formula; space group; observed; functional; remark; result
LiNiOsO4; Imma, no. 74; -; r²SCAN+U; -; net spin moment 0.13 Bohr magnetons per atom
rhombohedral tungsten disulfide; -; optical gap 2.07 eV (3R); GFN1-xTB (tight binding); doubtful: it relaxed to a cell whose proportions differ from the given one's by over 8%; theoretical bandgap 1.83 eV